Task: estimate the r2SCAN+rVV10 with HSE06 band edges result for H_i in Se4Tl3V (I-43m, no. 217).
Answer: zero-phonon line for hole capture in charge state 0 1.39 eV, E_rel (h⁺ capture at q = 0) 0.35 eV, average phonon energy for hole capture in charge state 0 47 meV, classical barrier for nonradiative hole capture in charge state 0 0.75 eV, peak emission energy Eem for hole capture at charge 0 (if radiative) 1.03 eV and emission linewidth at 300 K for hole capture by the 0 charge state 0.36 eV

Task: estimate the r2SCAN with HSE06 band edges result for S vacancy in Tb3CuSnS7 (P63) (site 6c at 0.08 0.56 0.26) (remark: further charges may be stable).
Answer: no-phonon line energy for electron trapping by the defect in charge state +2 1.52 eV and classical barrier for nonradiative electron capture in the +2 charge state 0.02 eV

Task: estimate the r2SCAN with HSE06 band edges result for vanadium on the zirconium site in tetragonal O2Zr (remark: further charges may be stable).
Answer: zero-phonon line for hole capture in charge state 0 2.86 eV, E_rel (h⁺ capture at q = 0) 1.09 eV, average phonon energy for hole capture in charge state 0 68 meV, lower bound on the HR factor for hole capture at charge 0 16.1, classical barrier for nonradiative hole capture in charge state 0 0.72 eV and peak emission energy Eem for hole capture at charge 0 (if radiative) 1.77 eV

Q: What does r2SCAN with HSE06 band edges give for Mg on Al's site in calcium ferrite-type MgAl2O4 (Pnma) (site 4c at 0.06 0.25 0.38) (remark: further charges may be stable)?
A: The no-phonon line energy for electron trapping by the defect in charge state 0 is 5.60 eV, the lattice reorganization energy λ (e⁻ capture, initial q = 0) is 1.96 eV, the average phonon energy ⟨ħω⟩ for electron trapping at a defect of charge 0 is 75 meV, the lower bound on the Huang–Rhys factor S for electron capture in charge state 0 is 26.1, the classical barrier for nonradiative electron capture in the 0 charge state is 1.69 eV and the photoluminescence peak energy for radiative recombination of a conduction-band electron with the defect in charge state 0 is 3.64 eV.

Task: estimate the r2SCAN with HSE06 band edges result for O_i in GeO8Si3 (P3221, no. 154).
Answer: zero-phonon line for hole capture in charge state -1 3.65 eV, E_rel (h⁺ capture at q = -1) 2.47 eV, average phonon energy for hole capture in charge state -1 34 meV, lower bound on the HR factor for hole capture at charge -1 73.4, classical barrier for nonradiative hole capture in charge state -1 0.14 eV and peak emission energy Eem for hole capture at charge -1 (if radiative) 1.18 eV

Task: estimate the r2SCAN with HSE06 band edges result for Mg_La in CuLa3S7Si (P63, no. 173) (remark: further charges may be stable).
Answer: no-phonon line energy for electron trapping by the defect in charge state 0 2.06 eV, lattice reorganization energy λ (e⁻ capture, initial q = 0) 0.37 eV, average phonon energy ⟨ħω⟩ for electron trapping at a defect of charge 0 23 meV, lower bound on the Huang–Rhys factor S for electron capture in charge state 0 15.7, classical barrier for nonradiative electron capture in the 0 charge state 1.94 eV and photoluminescence peak energy for radiative recombination of a conduction-band electron with the defect in charge state 0 1.69 eV

Task: estimate the r2SCAN with HSE06 band edges result for Ta_i in M-type LuO4Ta (C2/c, no. 15).
Answer: zero-phonon line for hole capture in charge state +3 2.92 eV, E_rel (h⁺ capture at q = +3) 0.96 eV, average phonon energy for hole capture in charge state +3 56 meV, lower bound on the HR factor for hole capture at charge +3 17.2 and peak emission energy Eem for hole capture at charge +3 (if radiative) 1.96 eV

Q: What does r2SCAN with HSE06 band edges give for In_Si in Al2Fe3Si3 (P-1, no. 2) (crystallographic site 2i, (x, y, z) = (0.46, 0.59, 0.65)) (remark: further charges may be stable)?
A: The zero-phonon line for hole capture in charge state -2 is 0.61 eV, the E_rel (h⁺ capture at q = -2) is 0.11 eV, the average phonon energy for hole capture in charge state -2 is 42 meV, the lower bound on the HR factor for hole capture at charge -2 is 2.7, the classical barrier for nonradiative hole capture in charge state -2 is 0.55 eV and the peak emission energy Eem for hole capture at charge -2 (if radiative) is 0.50 eV.